Simulation summary

r2SCAN with HSE06 band edges predicts that Sc vacancy in SrSc2S4 (Pnma) (site 4c at 0.06 0.25 0.39, in the growth that favours it most) (remark: further charges may be stable) has a formation energy with Fermi level in mid gap of 1.95 eV.
r2SCAN with HSE06 band edges predicts that Sc_Ba in Ba3Sc4O9 (R-3m) (Wyckoff 6c, x = 0, y = 0, z = 0.42, in the chemical potential limit that most favors the defect) has a formation energy with Fermi level in mid gap of -0.01 eV.
r2SCAN+rVV10 with HSE06 band edges gives Pb on Bi's site in α-Bi2O2(SeO3) (Aem2) (site 4c at 0.38 0.25 0.47, in the growth that favours it most) (remark: further charges may be stable) a formation energy with Fermi level in mid gap of -0.04 eV.
r2SCAN+rVV10 with HSE06 band edges predicts that P_S in Ba3ThSe5S2 (Imm2) (at the defect's most favorable μ limit) has a formation energy with Fermi level in mid gap of 2.19 eV.
r2SCAN with HSE06 band edges gives interstitial Li in WO3 (Pbcn) (in the growth that favours it most) a formation energy with Fermi level in mid gap of -1.21 eV.
r2SCAN with HSE06 band edges predicts that Mg_Tb in Tb3ONSe2 (C2/m) (Wyckoff 4i, x = 0.19, y = 0, z = 0.68, growth conditions giving the defect its lowest formation energy) (remark: further charges may be stable) has a formation energy with Fermi level in mid gap of 1.18 eV.
r2SCAN with HSE06 band edges gives V_Zn in CaZnOS (P6_3mc) (at the defect's most favorable μ limit) a formation energy with Fermi level in mid gap of 1.82 eV.
r2SCAN with HSE06 band edges predicts that V_Ge in BaGe4O9 (P321) (6g position, fractional coordinates 0.15, 0.66, 0.59, growth environment where the defect forms most readily) (remark: The perfect crystal gains by a distortion that a defect or a carrier set off in another calculation, so it is probably unstable at 0 K, and these numbers are for the undistorted form) has a formation energy with Fermi level in mid gap of 5.39 eV.
r2SCAN with HSE06 band edges predicts that Cu_i in HfO2 (Pca2_1) (at the defect's most favorable μ limit) (remark: further charges may be stable) has a formation energy with Fermi level in mid gap of 3.63 eV.
r2SCAN with HSE06 band edges gives F_i in CsBiF6 (R-3) (at the defect's most favorable μ limit) a formation energy with Fermi level in mid gap of 1.86 eV.
r2SCAN+rVV10 with HSE06 band edges predicts that Sc_i in Sc2Te3 (Fddd) (at the defect's most favorable μ limit) (remark: further charges may be stable) has a formation energy with Fermi level in mid gap of 0.01 eV.
r2SCAN with HSE06 band edges predicts that B_Si in low cordierite Mg2Al4Si5O18 (4a site (0, 0, 0.25), most favorable growth conditions for the defect) (remark: further charges may be stable) has a formation energy with Fermi level in mid gap of 1.22 eV.
r2SCAN with HSE06 band edges gives N_O in double perovskite Ba2InTaO6 (at the defect's most favorable μ limit) a formation energy with Fermi level in mid gap of 1.63 eV.
r2SCAN with HSE06 band edges gives Mg_Cu in AgCuIn2S4 (I-42m) (at the defect's most favorable μ limit) (remark: further charges may be stable) a formation energy with Fermi level in mid gap of 0.07 eV.
r2SCAN with HSE06 band edges predicts that Ni_Si in 24R-SiC (R3m) (3a site (0, 0, 0.71), most favorable growth conditions for the defect) has a formation energy with Fermi level in mid gap of 4.26 eV.
r2SCAN with HSE06 band edges gives O_i in Bi14Mo5O36 (C2) (at the defect's most favorable μ limit) (remark: further charges may be stable) a formation energy with Fermi level in mid gap of 0.99 eV.
r2SCAN with HSE06 band edges predicts that N_Se in Cu2HgSnSeS3 (Cm) (at the defect's most favorable μ limit) has a formation energy with Fermi level in mid gap of 3.24 eV.
r2SCAN with HSE06 band edges predicts that Bi on Ga's site in BiGaTeO6 (P312) (in the growth that favours it most) (remark: further charges may be stable) has a formation energy with Fermi level in mid gap of 1.97 eV.
r2SCAN with HSE06 band edges predicts that Al_Si in CaSi(BO3)2 (R-3) (at the defect's most favorable μ limit) has a formation energy with Fermi level in mid gap of -1.17 eV.
r2SCAN with HSE06 band edges predicts that Ni_Zn in BaZn2Si2O7 (Cmcm) (at the defect's most favorable μ limit) has a formation energy with Fermi level in mid gap of 0.56 eV.
r2SCAN with HSE06 band edges gives V_Se in Zr2N2Se (P6_3/mmc) (at the defect's most favorable μ limit) (remark: further charges may be stable) a formation energy with Fermi level in mid gap of 0.66 eV.
r2SCAN with HSE06 band edges predicts that Tb_Ca in CaCu2S2 (P-3m1) (at the defect's most favorable μ limit) (remark: further charges may be stable) has a formation energy with Fermi level in mid gap of 0.83 eV.
r2SCAN+rVV10 with HSE06 band edges predicts that Cd vacancy in wurtzite CdS (P63mc) (in the growth that favours it most) has a formation energy with Fermi level in mid gap of 2.27 eV.
r2SCAN with HSE06 band edges gives V_Cd in Cd2B2O5 (P-1) (Wyckoff 2i, x = 0.23, y = 0.35, z = 0.09, growth conditions giving the defect its lowest formation energy) (remark: further charges may be stable) a formation energy with Fermi level in mid gap of 2.89 eV.